Simulation summary

tetragonal NiZrSi2 [P4mm] was studied in PBEsol+DMFT, where its Sommerfeld coefficient equals 3.924 mJ/(mol K²).
rhombohedral ZrSc3Li3Se8 [R-3m] was studied in r2SCAN meta-GGA, where its Cv(50 K) equals 105 J/(mol K), its Cv(100 K) equals 243 J/(mol K), its Cv(200 K) equals 332 J/(mol K), its Cv(298 K) equals 354 J/(mol K), its Cv(600 K) equals 369 J/(mol K) and its Cv(1000 K) equals 372 J/(mol K).
rhombohedral boron phosphide (BP) [R-3m] was studied in r2SCAN meta-GGA, where its Cv(50 K) equals 0.8 J/(mol K), its Cv(100 K) equals 5.8 J/(mol K), its Cv(200 K) equals 19.0 J/(mol K), its Cv(298 K) equals 29.4 J/(mol K), its Cv(600 K) equals 42.8 J/(mol K) and its Cv(1000 K) equals 47.2 J/(mol K). In the lab, BP (cubic, F-43m) shows a heat capacity of 29.6 J/(mol K).
Within r2SCAN meta-GGA, trigonal Bi2YLi3 [P-3m1] is found to have a formation energy relative to the convex hull of 0.0 meV atom⁻¹, a cohesive energy per atom of 3.05 eV atom⁻¹, a DOS at the Fermi level of 0.016 per eV per atom, a Sommerfeld parameter γ from the bare DOS at EF of 0.24 mJ/(mol K²), a mass per unit volume of 6.44 g/cm3 and a ΔHf (incl. SOC) of -0.786 eV atom⁻¹.
rhombohedral Sn2NiBa [R-3m] was studied in PBEsol+DMFT, where its Sommerfeld coefficient equals 4.440 mJ/(mol K²).
monoclinic VCaF5 [C2/c] was studied in r²SCAN+U, where its Cv(50 K) equals 28.7 J/(mol K), its Cv(100 K) equals 72.1 J/(mol K), its Cv(200 K) equals 123.2 J/(mol K), its Cv(298 K) equals 145.6 J/(mol K), its Cv(600 K) equals 165.9 J/(mol K) and its Cv(1000 K) equals 171.5 J/(mol K).
Within r²SCAN+rVV10, amorphous tantalum barium aluminum oxide (Ba/(Ta+Ba+Al) = 0.3, Al/(Ta+Ba+Al) = 0.2) (remark: a learned potential made the glass) is found to have a S_vib at T = 300 K of 2.66 k_B per atom and a zero-point energy per atom of 68.9 meV atom⁻¹.
Within r²SCAN+U, monoclinic NiAgAc2O6 [P2_1/c] is found to have a formation energy relative to the convex hull of 76 meV atom⁻¹, a DOS at the Fermi level of 0.15 per eV per atom, a Sommerfeld parameter γ from the bare DOS at EF of 3.5 mJ/(mol K²), a mass per unit volume of 9.12 g/cm3 and a ΔHf (incl. SOC) of -2.199 eV atom⁻¹.